Simulation summary

According to r2SCAN+rVV10, C$_{13}$H$_{15}$FO$_{2}$ in P$\bar{1}$, No. 2 has a volume per atom of 8.4 Å3/atom.